{"compound": "Fe4 Mn1", "space_group": "Fmmm", "system": "(015) slab", "method": "DFT-r2SCAN", "specific surface energy [J/m2]": 2.1}
{"compound": "Au1 Ba1 Cu3 Te2", "space_group": "P4/nmm", "system": "(105) slab", "method": "DFT-PBEsol", "specific surface energy [J/m2]": 0.6}
{"compound": "ordered ScGa0.5Al2.5", "space_group": "P4/mmm", "system": "(001) slab", "method": "r²SCAN+rVV10", "specific surface energy [J/m2]": 1.4}
{"compound": "In1 K2 Na1 Sb2", "space_group": "Cmce", "system": "(110) slab, terminated by K over Sb and Na", "method": "r²SCAN+rVV10", "specific surface energy [J/m2]": 0.5}
{"compound": "Co1 Eu2 O14 S2 Te2", "space_group": "P-1", "system": "(010) slab, terminated by 2 O over O", "method": "DFT-r2SCAN", "specific surface energy [J/m2]": 0.3}
{"compound": "Sc2V3C4", "space_group": "I4/m", "system": "(120) surface", "method": "DFT-r2SCAN", "specific surface energy [J/m2]": 1.8}
{"compound": "Al1 Ir1 La2 O6", "space_group": "P21/c", "system": "(112) slab", "method": "DFT-r2SCAN", "specific surface energy [J/m2]": 1.5}
{"compound": "W4Mo", "space_group": "I4/m", "system": "(100) surface, 7.0 Å film", "method": "r²SCAN+rVV10", "specific surface energy [J/m2]": 4.3}
{"compound": "scheelite CaWO4", "system": "(101) slab", "method": "DFT-r2SCAN", "specific surface energy [J/m2]": 0.7}
{"compound": "ordered Hf0.5Zr0.5Ag", "space_group": "P4mm", "system": "(110) slab, slab thickness = 4.8 Å", "method": "r²SCAN+SOC", "remark": "doubtful: it includes the strain energy of another functional's geometry", "specific surface energy [J/m2]": 1.6}
{"compound": "K3 S4 Sb1", "space_group": "Cmc21", "system": "(130) slab", "method": "r²SCAN+rVV10", "specific surface energy [J/m2]": 0.3}
{"compound": "Ca1 O8 Ti4", "space_group": "P-1", "system": "(001) slab", "method": "r²SCAN+U+rVV10", "specific surface energy [J/m2]": 0.8}
{"compound": "Ga2 Ni1 Zr6", "space_group": "P-62m", "system": "(0001) slab", "method": "DFT-r2SCAN", "specific surface energy [J/m2]": 1.8}
{"compound": "ZrCrSi", "space_group": "Pnma", "system": "(112) surface", "method": "DFT-r2SCAN", "specific surface energy [J/m2]": 2.0}
{"compound": "Mo1 Na1 O3", "space_group": "Pnma", "system": "(021) slab", "method": "DFT-r2SCAN", "remark": "perhaps lowered by a distortion", "specific surface energy [J/m2]": 1.2}
{"compound": "KCdGaAs2", "space_group": "Pnma", "system": "(001) surface", "method": "r²SCAN+rVV10", "specific surface energy [J/m2]": 0.6}
{"compound": "α-Ga2O3", "system": "(11-20) slab, slab thickness = 7.5 Å", "method": "DFT-PBEsol", "specific surface energy [J/m2]": 1.5}
{"compound": "MgSc5Pt4", "space_group": "P4/mmm", "system": "(110) surface, 9.4 Å film", "method": "DFT-r2SCAN", "specific surface energy [J/m2]": 1.2}
{"compound": "La1 Pt3 Sb1", "space_group": "I4mm", "system": "(100) slab, slab thickness = 8.3 Å", "method": "DFT-PBEsol", "specific surface energy [J/m2]": 1.1}
{"compound": "La1 Pt2 Sb2", "space_group": "P21/m", "system": "(100) slab, terminated by Sb over LaPtSb", "method": "DFT-r2SCAN", "specific surface energy [J/m2]": 0.7}
{"compound": "Ag2 Al5 Ni1", "space_group": "R3m", "system": "(11-20) slab, slab thickness = 7.1 Å", "method": "HSE12", "remark": "doubtful: it includes the strain energy of another functional's geometry", "specific surface energy [J/m2]": 1.1}
{"compound": "Fe1 Mn3 Si4", "space_group": "R3", "system": "(3-1-21) slab", "method": "DFT-r2SCAN", "specific surface energy [J/m2]": 1.9}
{"compound": "Ga3 Ni4 Sc2", "space_group": "R-3m", "system": "(0001) slab", "method": "DFT-r2SCAN", "specific surface energy [J/m2]": 1.4}
{"compound": "Ba3 O9 Tb4", "space_group": "R32", "system": "(01-15) slab", "method": "DFT-r2SCAN", "specific surface energy [J/m2]": 1.0}